DFT results

* Ibam SiS2(010) on Fm-3m KH(100): r2SCAN+rVV10 work of separation 0.155 J/m², shortest distance across 3.56 Å, interface dipole 0.177 eV
* Bi12SiO20(100)/SrGd2O4(001) interface: r2SCAN+rVV10 work of separation 1.17 J/m², shortest distance across 2.25 Å, interface dipole 0.56 eV
* InSb(110)/ZnGeP2(110) interface: r2SCAN+rVV10 work of separation 0.77 J/m², shortest distance across 2.49 Å, interface dipole -0.61 eV
* AlInP2(001) [zincblende (100)]/PbClF(001) interface: r2SCAN+rVV10 work of separation 0.587 J/m², shortest distance across 2.85 Å, interface dipole -0.191 eV
* Pnma LaYO3(001) on Fm-3m Xe(110): r2SCAN+rVV10 work of separation 0.228 J/m², shortest distance across 3.48 Å, interface dipole 0.669 eV
* Tl(0001) deposited on brookite-type TiO2(110): r2SCAN+rVV10 (remark: this method failed a lab check: a work of adhesion's change between two substrates) work of separation 0.61 J/m², work of adhesion (at most twice the metal's surface energy) 0.61 J/m², contact angle 72 degrees
* P4bm Ba2TiSi2O8(100) on P6322 BaAl2O4(10-10): r2SCAN+rVV10 work of separation 1.42 J/m², shortest distance across 1.74 Å, interface dipole -0.58 eV
* MgF2(100)/Sr4P2O(101) interface: r2SCAN+rVV10 work of separation 0.819 J/m², shortest distance across 2.39 Å, interface dipole 2.34 eV
* Ag(111) deposited on MoN(0001): r2SCAN+rVV10 work of separation 1.76 J/m², work of adhesion (at most twice the metal's surface energy) 1.76 J/m², contact angle 65 degrees, spacing 1.74 Å
* FePt(001)/cubic CdSe(100) interface: r2SCAN+rVV10 (remark: this method failed a lab check: work of separation) work of separation 2.31 J/m²
* LaPt2(111)/WC(10-10) interface: r2SCAN+rVV10 work of separation 3.37 J/m², shortest distance across 2.06 Å, contact potential -2.05 eV
* P63/mmc WSe2(0001) on Pnma Na2S5(110): r2SCAN+rVV10 work of separation 0.20 J/m², shortest distance across 3.03 Å, interface dipole 0.21 eV
* AuSn4(001)/TbZn(111) interface: r2SCAN+rVV10 work of separation 2.43 J/m², shortest distance across 2.63 Å, contact potential 1.66 eV
* Pt(111)/PtGe(011) interface, fit 2: r2SCAN+rVV10 work of separation 2.94 J/m², shortest distance across 2.30 Å, contact potential 0.944 eV
* ZrB2(11-20)/ferroelectric orthorhombic HfO2(100) interface: r2SCAN+rVV10 (remark: this method failed a lab check: work of separation) work of separation 2.31 J/m²
* ZrS2(0001)/ZnO(0001)A interface: r2SCAN+rVV10 work of separation 1.40 J/m², shortest distance across 1.81 Å, interface dipole 0.586 eV
* Nb(110) deposited on PtCoO2(11−20): r2SCAN+rVV10 (remark: this method failed its lab check) work of separation 4.28 J/m², work of adhesion (at most twice the metal's surface energy) 4.28 J/m², contact angle 43 degrees
* Fm-3m Pt(100) on P213 CoSi(100): r2SCAN+rVV10 work of separation 4.38 J/m², shortest distance across 2.26 Å, contact potential 1.23 eV
* δ-NbN(100)/rhombohedral GeTe(11-20) interface: r2SCAN+rVV10 (remark: this method failed a lab check: work of separation) work of separation 1.02 J/m²
* RbCaF3(100)/CsH(100) interface: r2SCAN+rVV10 work of separation 0.932 J/m², shortest distance across 2.29 Å, interface dipole 0.122 eV
* Fd-3m Bi2Sn2O7(110) on P-4m2 AlInAs2(100) [zincblende (110)]: r2SCAN+rVV10 work of separation 0.88 J/m², shortest distance across 1.74 Å